Simulation summary

[r²SCAN+rVV10 shifted to the HSE06 gap] C10H12AgAsF6N4 [C2/c, #15]: onset of direct absorption at 1 per μm = 4.10 eV, computed onset above band gap = 0.09 eV, onset of direct absorption at 10 per μm = 4.16 eV, direct absorption at 589 nm = 0.00 per μm, efficiency of an ideal solar cell 0.5 μm thick by direct absorption = 0.0 %
[DFT (r2SCAN)] LiGaSi2O6 clinopyroxene [C2/c, #15]: elastic constant (C46) = 7.4 GPa